{"compound": "hafnium zirconium oxide (HfZr3O8)", "space_group": "No. 38", "method": "GGA-PBEsol", "cell volume V [Å³]": 264.5, "number of formula units Z": 2}
{"compound": "titanium tantalum oxide (TiTaO4)", "space_group": "No. 30", "method": "SevenNet-0 (machine-learned potential)", "volume of the conventional unit cell [Å³]": 136.4, "number of atoms in the cell": 12}
{"compound": "TaW2Cr2", "space_group": "I4/mmm", "method": "LDA", "unit cell volume [Å³]": 140.6, "number of atoms in the cell": 10, "volume per atom [Å³]": 14.06}
{"compound": "intermetallic Fe3Rh4Cd", "space_group": "No. 229", "method": "r²SCAN", "volume of the conventional unit cell [Å³]": 227.0, "number of formula units Z": 2}
{"compound": "strontium niobium oxide (SrNbO3)", "space_group": "No. 221", "method": "GGA-PBEsol", "unit cell volume (Z = 1) [Å³]": 64.90}
{"compound": "ZnPaBr6", "space_group": "C2/m", "method": "r2SCAN+rVV10", "unit cell volume (16 atoms) [Å³]": 495.7}
{"compound": "Si2GeC", "space_group": "No. 8", "method": "PET-OMat-S (machine-learned potential)", "cell volume V [Å³]": 245.9, "number of formula units Z": 4}
{"compound": "TiV2Cu", "space_group": "F-43m", "method": "MS1", "unit cell volume (16 atoms) [Å³]": 217.2}
{"compound": "zinc indium aluminum oxide (Zn2InAl3O8)", "space_group": "No. 166", "method": "PET-MAD-S 1.6 (machine-learned potential)", "cell volume (hexagonal axes) [Å³]": 429.0, "number of formula units Z": 3, "volume per atom [Å³]": 10.21}
{"compound": "stannite Cu2CdSnSe4", "space_group": "I-42m", "method": "LDA", "unit cell volume [Å³]": 371.4, "number of atoms in the cell": 16}
{"compound": "cobalt vanadium oxide (CoVO4)", "space_group": "No. 12", "method": "HSE", "cell volume V [Å³]": 252.2, "number of formula units Z": 4}
{"compound": "bismuth telluride (Bi2Te3)", "space_group": "No. 62", "method": "r2SCAN+rVV10", "unit cell volume [Å³]": 702.0, "number of formula units Z": 4}
{"compound": "intermetallic SrZnInAl2", "space_group": "No. 44", "method": "HISS", "unit cell volume (10 atoms) [Å³]": 226.1, "volume per atom [Å³]": 22.61}
{"compound": "Li2AgBiCl6", "space_group": "R3", "method": "r²SCAN", "cell volume (hexagonal axes, Z = 3) [Å³]": 696.3}
{"compound": "InB4N4P", "space_group": "No. 160", "method": "GGA-PBE", "unit cell volume (hexagonal axes) [Å³]": 265.2, "number of formula units Z": 3, "volume per atom [Å³]": 8.842}
{"compound": "YbB2C2", "space_group": "No. 127", "method": "r²SCAN", "unit cell volume [Å³]": 101.5, "number of atoms in the cell": 10, "volume per atom [Å³]": 10.15}
{"compound": "intermetallic BaPd3Al2", "space_group": "No. 191", "method": "r²SCAN", "conventional cell volume (6 atoms) [Å³]": 116.0, "volume per atom [Å³]": 19.33}
{"compound": "Cs2GeI4", "space_group": "No. 139", "method": "GGA-PBEsol", "unit cell volume (14 atoms) [Å³]": 634.3}
{"compound": "intermetallic BaAu3Cu2", "space_group": "No. 191", "method": "GGA-PBEsol", "cell volume [Å³]": 115.4, "number of atoms in the cell": 6}
{"compound": "Mg6BeSe3Te4", "space_group": "No. 160", "method": "PET-MAD-S 1.6 (machine-learned potential)", "unit cell volume (hexagonal axes) [Å³]": 1213, "number of atoms in the cell": 42}
{"compound": "In3GaP2As2", "space_group": "No. 25", "method": "GGA-PBEsol", "unit cell volume [Å³]": 202.6, "number of formula units Z": 1}
{"compound": "C13H19NO6", "space_group": "P21", "method": "r2SCAN+rVV10", "cell volume (Z = 2) [Å³]": 688.0}
{"compound": "Cu16PtSi7O24", "space_group": "No. 6", "method": "B3LYP", "unit cell volume (48 atoms) [Å³]": 682.1}
{"compound": "LaY2Ni2Au2", "space_group": "P-1", "method": "HSE", "cell volume [Å³]": 308.9, "number of formula units Z": 2}